## (1 0 0) CrO$_3$ surface [Pnma], no spin
r2SCAN+rVV10 results
surface energy: 0.2 J/m2

## Br$_2$CdCl$_2$Na$_2$ [I4/mmm]
PBEsol results
electron effective mass: 0.40 m_e

## Al$_2$Co$_2$Mn$_2$NiRh [P$\bar{4}$m2]
r2SCAN results
magnetic moment: 1.1 μB/atom

## Fe$_8$MoW [Cmmm]
r2SCAN results
volume: 12 Å³/atom

## MoTi$_2$ [C2/m]
rSCAN results
density of states within about 0.2 eV of the Fermi level: 1.354 states/eV per atom
mean Fermi velocity: 2.781 10⁵ m/s

## SnSi4Ge2C [Cm], -4.5% biaxial strain in the (001) plane
HISS results
volume: 18 Å³/atom

## CrSe$_2$ [Pa$\bar{3}$]
LDA results
magnetic moment: 0.7 μB/atom

## AgCaLaSSe$_2$ [Cmcm]
Meep, on r2SCAN with the gap of HSE06 results
wire-grid extinction ratio at 248 nm: 51.4 dB
wire-grid transmittance at 248 nm: 41 %

## AuC$_2$Sc$_4$Si [P$\bar{6}$m2]
r2SCAN results
interband ε2 (3 eV): 9.8
interband ε2 (5 eV): 6.2

## C$_2$GaSiTa$_4$ [P$\bar{6}$m2]
r2SCAN results
states at Fermi level with spin-orbit coupling: 0.31 per eV per atom

## AsCd$_4$CsP$_2$ [P4/mmm]
PBEsol+D3(BJ) results
lowest optical phonon at the zone centre (negative if imaginary): 45.46 cm⁻¹

## N$_6$Zn [C2]
r2SCAN results
electrons per atom (filled shells, Zn 3d): 9.9
band centre from the valence band top (filled shells, Zn 3d): -5.15 eV
electrons per atom (filled shells, N 2p): 3.3
band centre from the valence band top (filled shells, N 2p): -4.61 eV

## CdHg$_3$Te$_4$ [I$\bar{4}$2m], +2.25% shear strain between [001] and [110]
PET-OMat-S (machine-learned potential) results
lowest optical phonon at the zone centre (negative if imaginary): 24.47 cm⁻¹

## Ag$_3$Ga$_2$InS$_6$ [C2/m]
r2SCAN results
highest zone-centre vibration of the computed cell: 393.0 cm⁻¹
energy of mixing from AgGaS2 and AgInS2 in the R-3m structure: 7.751 meV/atom

## monoclinic ruthenium iron telluride (RuFeTe4) [P2/m]
r2SCAN results
lattice constant a: 5.299 Å
lattice constant b: 3.960 Å
lattice constant c: 6.347 Å

## Bi$_4$NiPt [P2/m]
r2SCAN+rVV10 results
colour CIELAB (L*): 85
colour CIELAB (a*): -2
colour CIELAB (b*): 2
colour CIELAB (C*): 3

## CsNbO3 [P21/c]
r2SCAN + SOC results
valence spin splitting: 0.00 meV
valence spin splitting coefficient α: 0.00 eV Å
conduction spin splitting: 0.00 meV
conduction spin splitting coefficient α: 0.00 eV Å

## wurtzite MgTe
r2SCAN+rVV10 results
calculated band gap: 3.2 eV
measured: band gap = 3.49 eV (β, wurtzite, direct)

## Ga$_3$Ni$_4$Sc$_2$ [Cmce]
r2SCAN results
formation energy: -0.6 eV/atom

## Na$_3$Se$_6$Ti$_2$V [C2/m]
r2SCAN results
mean Bader basin volume (Na): 9.3 Å³
mean Bader basin volume (Ti): 10.3 Å³
mean Bader basin volume (V): 11.6 Å³
mean Bader basin volume (Se): 32.3 Å³

## Cs2SrFeBr6 [C2/m]
r2SCAN+U+rVV10 results
formation energy: -1.8 eV/atom

## Na3BrI2 [Imm2]
PBEsol results
lowest optical phonon at the zone centre (negative if imaginary): 27.42 cm⁻¹
mean electronic relative permittivity: 2.578
long-wavelength refractive index (mean over directions): 1.606

## cubic cadmium sulfide (100) deposited on tetragonal InGaAs$_2$(001) [zincblende (100)], lattice match 4
r2SCAN+rVV10 results
remark: not checked against measurements
valence offset (film less substrate): -0.99 eV
conduction offset (film less substrate): 0.29 eV

## Ba$_2$Co$_4$O$_{11}$Tb$_2$ [P2]
r2SCAN+U results
remark: metallic, and in good metals electrons carry most of the heat
bulk over shear modulus: 2.04
longitudinal sound speed: 5.88 km/s
transverse sound speed: 3.20 km/s
mean sound speed: 3.57 km/s
Debye temperature: 464 K
minimum lattice thermal conductivity: 1.3 W/(m K)